First-principles data

| compound | symmetry | functional | result |
|---|---|---|---|
| NaYMgSb2 | P3m1 | r²SCAN+rVV10 | net magnetic moment 0.00 μB per formula unit |
| Tl2W3Te7I6 | P31m | r²SCAN+rVV10 | magnetic moment 0.00 μB/formula unit |